compound & space group & case & theory & zero phonon line (electron capture at charge +4) [eV] & relaxation energy (electron capture at charge +4) [eV] & mean phonon energy (electron capture at charge +4) [meV] & lower bound on the Huang Rhys factor (electron capture at charge +4) & classical barrier to nonradiative capture (electron capture at charge +4) [eV] & emission peak if radiative (electron capture at charge +4) [eV] \\
\hline
Ca$_{3}$O$_{6}$Te & No. 14 & C$_{O}$, site 4e at 0.26 0.73 0.43 & r2SCAN with HSE06 band edges & 2.91 & 1.65 & 45 & 36.6 & 0.24 & 1.26 \\